First-principles data

We ran r²SCAN+rVV10 on C$_{18}$H$_{20}$N$_{2}$NiO$_{4}$ in P$\bar{1}$, no. 2 and found that its shear modulus is 5.0 GPa, its Young's modulus is 13.3 GPa, its Poisson ratio is 0.33, its density is 1.66 g/cm³, its hydrostatic bulk modulus is 12.4 GPa and its universal anisotropy index is 6.6.
We ran r²SCAN on LaTiSbO6 in P-31c and found that its shear modulus is 56.7 GPa, its Young's modulus is 151 GPa, its Poisson ratio is 0.33, its density is 5.48 g/cm³, its hydrostatic bulk modulus is 139 GPa and its universal anisotropy index is 1.0.
We ran r²SCAN on LaNiPdAs$_{2}$ in P4/nmm, no. 129 and found that its shear modulus is 53.0 GPa, its Young's modulus is 139 GPa, its Poisson ratio is 0.31, its density is 8.27 g/cm³, its hydrostatic bulk modulus is 121 GPa and its universal anisotropy index is 0.16.
When Au3Zn in Cmce is calculated with r²SCAN, the shear modulus is 35 GPa and the Young's modulus is 96 GPa.